Simulation summary

| Compound | Symmetry | Case | Theory | Remark | Result | measured |
|---|---|---|---|---|---|---|
| ZrMo2O8 (zirconium(IV) molybdate) | #12 | - | HSE | - | theoretical smallest direct gap 4.43 eV; theoretical E_gap with SO coupling 4.28 eV | - |
| AuPd8 | #139 | (100) facet, 16.5 Å thick layer | HSEsol | doubtful: it includes the strain energy of another functional's geometry | surface energy per unit area 1.80 J m⁻² | - |
| SrPd3AuIn | P-6m2 | - | r²SCAN | - | ε′(633 nm) -5.2; imaginary part of the dielectric function at 633 nm 16 | - |
| In3YS6 | #11 | - | r²SCAN+rVV10 | - | theoretical density 4.84 g/cm³; ΔE vs. competing phases 19 meV per atom; cohesion energy 4.24 eV per atom | In3YS6 (orthorhombic, Pbam): density = 4.38 g/cm³ (directly measured density) |
| NaCuZrTeSe2 | Cmcm | - | r²SCAN | - | Cu 3d PDOS at EF (states/eV/Cu atom) 0.011; Zr 4d PDOS at EF (states/eV/Zr atom) 0.20; Te 5s PDOS at EF (states/eV/Te atom) 0.001; Te 5p PDOS at EF (states/eV/Te atom) 0.028; Se 4p PDOS at EF (states/eV/Se atom) 0.016 | - |
| KGe3TaO9 | #188 | - | r²SCAN | signs depend on the cell's orientation | electro-optic coefficient r22 -0.44 pm/V | - |
| rhombohedral AgScO2(11-20) with a tetragonal NbTe4(100) overlayer | - | - | r²SCAN+rVV10 | - | smallest cross-interface atomic separation 2.29 Å; dipole-induced potential shift at the interface 0.81 eV | - |
| InIr2Er2 | #71 | - | r²SCAN | - | ΔE for the lowest-energy site swap of two unlike atoms 1.31 eV | - |
| SnP2S6 | #146 | structure from r2SCAN with the rVV10 vdW correction | CAM-B3LYP | - | theoretical smallest direct gap 5.08 eV | - |
| CuPd2Sr2 | #71 | - | r²SCAN | - | electric field gradient (EFG) Vzz at strontium nuclei 4.75 ×10²¹ V/m²; (Vxx − Vyy)/Vzz at the Sr site 0.81; absolute value of the nuclear quadrupole coupling constant of strontium 35.0 MHz; Sr NQR frequency ν_NQR (highest line) 5.51 MHz; electric field gradient (EFG) Vzz at palladium nuclei 12.4 ×10²¹ V/m²; (Vxx − Vyy)/Vzz at the Pd site 0.87 | - |
| BiInS | #12 | - | r²SCAN+D3(BJ) | - | a 12.47 Å; b-axis lattice constant 4.082 Å; unit cell dimension c 7.853 Å; theoretical density 6.537 g/cm³; mean nearest-neighbour distance 2.663 Å; mean In–neighbor distance (4 nearest neighbors) 2.644 Å | - |
| Rb2Na2P2Se6 | C2/m | - | r²SCAN with spin–orbit coupling | - | valence-band spin splitting 0.00 meV; valence-band spin-splitting coefficient α 0.00 eV Å; SOC-induced conduction-band spin splitting 0.00 meV; k-linear conduction-band spin-splitting coefficient 0.00 eV Å | - |